Calculated properties

compound & space group & system & functional & lowest zone-centre optic mode frequency (negative when imaginary) [cm⁻¹] \\
\hline
ZnGa2Se2 & R-3m & - & PET-OMat-S (machine-learned potential) & 12.70 \\
SrInGaSnO$_6$ & R3, #146 & - & MACE-MPA-0 (machine-learned potential) & 115.1 \\
YCrF$_6$ & R-3, #148 & biaxial ε$_∥$ = -4.5%, (0001) plane & r2SCAN meta-GGA & 84.93 \\
Co$_6$CdHg$_2$Si$_3$ & Cmmm, #65 & - & PET-OMat-S (machine-learned potential) & 77.52 \\